Q: What does r2SCAN give for Na3AlAs2 (Ibam) (temperature: 300, carriers: electrons, doping: 19)?
A: The theoretical bandgap used in the calculation is 1.58 eV.